Computed values

Within self-consistent phonons (a learned potential corrected by PBEsol, on DFT's structure as the potential relaxed it when warm), Rb2Pt3Te4 (No. 70) (temperature: 300) is found to have a lattice vibrational contribution to the entropy at 300 K within SCPH on a PBEsol-corrected potential of 438.3 J/(mol K).
Within PET-OMAD, harmonic, on a structure that the potential relaxed and DFT didn't, BaTlPbH (P3m1) (element: Ba) is found to have an ω_upper/ω_lower of the lowest phonon gap (MLIP, 1 if none) of 4.18, a ZPE (MLIP) of 38.4 meV per atom, a S_vib (298 K, MLIP) of 176.4 J/(mol K), a centroid of the Ba partial VDOS from a machine-learned force field (MLFF) of 64 cm-1 and a force constant averaged over Ba atoms (ML potential) of 39 N/m.